DFT results

r²SCAN+rVV10 run on TlSbSe₂ [P2₁/m] finished: total spin moment per formula unit = 0.00 μB
r2SCAN meta-GGA run on Ti₂P [P-62m] finished: magnetic moment per formula unit = 0.00 μB
r2SCAN meta-GGA run on Fe4Ni [Fmmm] finished: total spin moment = 11.43 μB per formula unit
r²SCAN+U run on AgW(PO4)2 [C2/m] finished: total magnetic moment = 0.00 μB per formula unit
r²SCAN+U run on Mo₃O₈ [Cmmm] (remark: the magnetic order is undecided) finished: total magnetic moment per formula unit = 0.74 μB
HSE06 hybrid DFT run on Y2Ti2O5Se2 [I4/mmm] finished: magnetic moment per formula unit = 0.00 μB
r2SCAN meta-GGA run on GaB₄N₅ [P3] finished: total spin moment per formula unit = 0.00 μB
r2SCAN meta-GGA run on PbMn3SnO9 [Cc] (remark: another spin order may be lower) finished: total magnetic moment per formula unit = 7.0 μB
r²SCAN+rVV10 run on Ba₂Cs₂Te₃ [R-3m] finished: magnetic moment per formula unit = 0.00 μB
vdW-DF-C09 run on Al₂Co₃Ti₅ [P4/mmm] (remark: another spin order may be lower) finished: magnetic moment per formula unit = 1.57 μB
HSE06 hybrid DFT run on VWO₄ [Pbcn] (remark: not the ground state) finished: magnetic moment per formula unit = 3.0 μB
r²SCAN+U run on Ce₅C₂Cl₉ [P-1] finished: magnetic moment = 1.00 μB/formula unit